Simulation summary

crystal  symmetry  functional  result
GaAl2P3  P3m1  DFT (PBE)  conventional cell volume (12 atoms) 250.4 Å³
Mg2NbSb3  No. 63  r2SCAN meta-GGA  conventional cell volume 592.4 Å³; number of formula units Z 4